Simulation summary

According to DFT-r2SCAN, SrLaO₄ (space group Cm, no. 8) (biaxially strained by +2.25% in the (100) plane) (remark: doubtful: two programs disagree under PBEsol) has a minimum first-shell coordination distance d_min of O of 1.368 Å.